Simulation summary

RaZrF6 (R-3)
functional: r²SCAN+rVV10
magnetic moment: 0.00 μB/formula unit

VSn3S2Se6 (P3m1)
functional: rev-vdW-DF2
remark: another spin order may be lower
magnetic moment: 1.14 μB/formula unit

zinc-blende beryllium selenide (F-43m)
functional: HSE06+D3
magnetic moment: 0.00 μB/formula unit

MgMn2ZnGe2 (P4mm)
functional: DFT-r2SCAN
magnetic moment: 0.00 μB/formula unit

Cs2V2HBr5 (Ama2)
functional: DFT-r2SCAN
magnetic moment: 0.00 μB/formula unit

SrCu2Cd(CN)6 (P1)
functional: DFT-r2SCAN
magnetic moment: 0.00 μB/formula unit

TlInBr2 (Pmma)
functional: optB86b-vdW
magnetic moment: 0.00 μB/formula unit

ZrSCl (Cmcm)
functional: r²SCAN+rVV10
magnetic moment: 0.00 μB/formula unit

Ca2GeTeO7 (Imma)
functional: DFT-HSE06
magnetic moment: 0.00 μB/formula unit

RuCo3Si4 (R3)
functional: revPBE
remark: other calculations of this phase find no net moment
magnetic moment: 0.88 μB/formula unit

alpha-Bi2O2(SeO3)
functional: DFT-HSE06
magnetic moment: 0.00 μB/formula unit

Hf3Ir2 (P4/mbm)
functional: DFT-PBE
magnetic moment: 0.00 μB/formula unit